Calculated properties

BiNiO(AsO4) (space group P-1) by r2SCAN+U → magnetic moment 0.00 μB/formula unit
LuVBiO (space group Pmma) by WC → magnetic moment 0.00 μB/formula unit
ZrPb2 (space group I4/mcm) by r²SCAN → magnetic moment 0.00 μB/formula unit
Sr2Co4CuSb3 (space group P-4m2) by PBEsol → magnetic moment 0.46 μB/formula unit
Ba3Ho2O6 (space group R-3c) by HSE06 (remark: 4f moments left out) → magnetic moment 0.00 μB/formula unit
PrFeGe3 (space group I4mm) by r²SCAN (remark: 4f moments left out) → magnetic moment 1.06 μB/formula unit
SrAs2S4 (space group P1) by r²SCAN → magnetic moment 0.00 μB/formula unit
K2CeScS4 (space group P2/m) by r2SCAN+rVV10 → magnetic moment 1.00 μB/formula unit
Tl2Hf4N3 (space group R-3m) by r²SCAN → magnetic moment 0.00 μB/formula unit
CaCo2Si3 (space group Cmcm) by r²SCAN → magnetic moment 0.00 μB/formula unit
SrMg5As4 (space group P-3m1) by r2SCAN+rVV10 → magnetic moment 0.00 μB/formula unit
AgMn(IO3)3 (space group P-1) by r2SCAN+rVV10 → magnetic moment 0.00 μB/formula unit
Li2PdP (space group F-43m) by r²SCAN → magnetic moment 0.00 μB/formula unit
Sc3SbTe3 (space group I4_132) by r2SCAN+rVV10 → magnetic moment 0.00 μB/formula unit
spinel CoFe2O4 (space group Fd-3m) by r²SCAN → magnetic moment 6.81 μB/formula unit
RuCo4NiPt2 (space group R-3m) by PBEsol (remark: another spin order may be lower) → magnetic moment 9.24 μB/formula unit
NaCaAs (space group Pnma) by r2SCAN+rVV10 → magnetic moment 0.00 μB/formula unit
TiCrMn2 (space group P4/mmm) by r²SCAN → magnetic moment 1.8 μB/formula unit
BeBC (space group P-3m1) by PBE → magnetic moment 0.00 μB/formula unit
BiSeO2 (space group Pc) by r2SCAN+rVV10 → magnetic moment 0.00 μB/formula unit
Fe7GaAl4 (space group P-3m1) by LDA → magnetic moment 13.63 μB/formula unit
SrTaSO7 (space group C2/m) by r²SCAN → magnetic moment 0.00 μB/formula unit
KLi2AgP2O7 (space group C2/c) by r2SCAN+rVV10 → magnetic moment 0.00 μB/formula unit
W3VN4 (space group P3m1) by vdW-DF2 (remark: another spin order may be lower) → magnetic moment 0.50 μB/formula unit